First-principles data

[LDA] Cr2SbTe6 (P-31m): net magnetic moment μ = 0.49 μB per atom
[LDA] tetragonal FePd6Mn (P4/mmm, no. 123): net magnetic moment μ = 1.07 μB per atom
[r²SCAN] triclinic WMo2GaSi5 (P1, no. 1): net magnetic moment μ = 0.00 μB per atom
[r²SCAN] Th (Fm-3m): net magnetic moment μ = 0.00 μB per atom